Simulation summary

Y$_6$CoCu$_5$ (space group Immm, #71), (001) face, slab thickness = 14.4 Å | r²SCAN | workfunction: 3.18 eV
BaIr$_2$Cu (space group R3m, #160), (01$\bar{1}$2) face, BaIr termination above Ir | r²SCAN | workfunction: 2.84 eV
Cr$_2$GeS$_4$ (space group Fd$\bar{3}$m, #227), (110) face, a half layer of S termination above Cr | r²SCAN | workfunction: 4.53 eV
AgCu$_3$F$_9$ (space group P2$_1$/m, #11), (10$\bar{2}$) face, 2 F termination above 2 F and AgF | r²SCAN | workfunction: 7.45 eV
ZrCoGe (space group P4/nmm, #129), (100) face, slab thickness = 9.5 Å | LDA | workfunction: 4.02 eV
UNi$_4$Cu (space group F$\bar{4}$3m, #216), (100) face | r²SCAN | workfunction: 4.55 eV
NiAs-type palladium antimonide, (11$\bar{2}$0) face | r2SCAN+rVV10 | workfunction: 4.80 eV
Ti$_3$Rh$_5$ (space group Pbam, #55), (010) face, a half layer of TiRh termination above Rh | r²SCAN | workfunction: 3.89 eV